rhombohedral Na2Nb2MoS6 in R32 by r2SCAN shifted to the HSE06 gap -> calculated excess of the optical onset over the energy gap 0.20 eV, energy at which direct absorption first reaches 10 per micrometre 2.34 eV, α_dir(589 nm) 7.4 per μm, maximum theoretical PV efficiency for a 0.5-micrometer-thick absorber (direct absorption only) 25.3 %
tetragonal Rb2CuBr7 in I4/mmm by r2SCAN+rVV10 shifted to the HSE06 gap -> calculated excess of the optical onset over the energy gap 0.00 eV, energy at which direct absorption first reaches 10 per micrometre 1.16 eV, maximum theoretical PV efficiency for a 0.5-micrometer-thick absorber (direct absorption only) 32.7 %
monoclinic BaNiN3 in C2/m by r2SCAN shifted to the HSE06 gap -> calculated excess of the optical onset over the energy gap 0.21 eV, energy at which direct absorption first reaches 10 per micrometre 2.17 eV, α_dir(589 nm) 3.4 per μm, maximum theoretical PV efficiency for a 0.5-micrometer-thick absorber (direct absorption only) 20.8 %
orthorhombic CrThS3 in Pnma by r2SCAN shifted to the HSE06 gap -> calculated excess of the optical onset over the energy gap 0.29 eV, energy at which direct absorption first reaches 10 per micrometre 2.48 eV, α_dir(589 nm) 0.00 per μm, maximum theoretical PV efficiency for a 0.5-micrometer-thick absorber (direct absorption only) 14.8 %
monoclinic RbKBi2S4 in C2 by r2SCAN shifted to the HSE06 gap + spin-orbit coupling -> calculated excess of the optical onset over the energy gap 0.28 eV, energy at which direct absorption first reaches 10 per micrometre 2.57 eV, α_dir(589 nm) 0.53 per μm, maximum theoretical PV efficiency for a 0.5-micrometer-thick absorber (direct absorption only) 17.8 %
Zr3Pd4Bi2Sb2 in I-42m by r2SCAN shifted to the HSE06 gap -> calculated excess of the optical onset over the energy gap 0.48 eV, energy at which direct absorption first reaches 10 per micrometre 1.56 eV, α_dir(589 nm) 50 per μm, maximum theoretical PV efficiency for a 0.5-micrometer-thick absorber (direct absorption only) 18.1 %
orthorhombic CrV16O41 in Pmm2 by r2SCAN+U+rVV10 shifted to the HSE06 gap -> calculated excess of the optical onset over the energy gap 0.13 eV, energy at which direct absorption first reaches 10 per micrometre 0.78 eV, α_dir(589 nm) 5.8 per μm, maximum theoretical PV efficiency for a 0.5-micrometer-thick absorber (direct absorption only) 11.8 %
orthorhombic BaLa2VO5 in Immm by r2SCAN+U shifted to the HSE06 gap -> calculated excess of the optical onset over the energy gap 0.14 eV, energy at which direct absorption first reaches 10 per micrometre 1.83 eV, α_dir(589 nm) 15 per μm, maximum theoretical PV efficiency for a 0.5-micrometer-thick absorber (direct absorption only) 27.2 %
tetragonal CaGe2P2 in P42mc by r2SCAN shifted to the HSE06 gap -> calculated excess of the optical onset over the energy gap 1.12 eV, energy at which direct absorption first reaches 10 per micrometre 2.31 eV, α_dir(589 nm) 2.6 per μm, maximum theoretical PV efficiency for a 0.5-micrometer-thick absorber (direct absorption only) 8.7 %
orthorhombic Cs3AuGe4 in Pmmn by r2SCAN shifted to the HSE06 gap -> calculated excess of the optical onset over the energy gap 0.11 eV, energy at which direct absorption first reaches 10 per micrometre 1.56 eV, maximum theoretical PV efficiency for a 0.5-micrometer-thick absorber (direct absorption only) 29.5 %
monoclinic Cs2Cu2US4 in C2/m by r2SCAN+rVV10 shifted to the HSE06 gap -> calculated excess of the optical onset over the energy gap 0.15 eV, energy at which direct absorption first reaches 10 per micrometre 2.63 eV, α_dir(589 nm) 0.25 per μm, maximum theoretical PV efficiency for a 0.5-micrometer-thick absorber (direct absorption only) 19.2 %
monoclinic Cu2CdGeSeS3 in Cm by r2SCAN shifted to the HSE06 gap -> calculated excess of the optical onset over the energy gap 0.03 eV, energy at which direct absorption first reaches 10 per micrometre 2.39 eV, α_dir(589 nm) 6.3 per μm, maximum theoretical PV efficiency for a 0.5-micrometer-thick absorber (direct absorption only) 31.7 %
monoclinic NpAmO5 in C2/c by r2SCAN shifted to the HSE06 gap -> calculated excess of the optical onset over the energy gap 0.26 eV, energy at which direct absorption first reaches 10 per micrometre 2.71 eV, α_dir(589 nm) 1.6 per μm, maximum theoretical PV efficiency for a 0.5-micrometer-thick absorber (direct absorption only) 16.6 %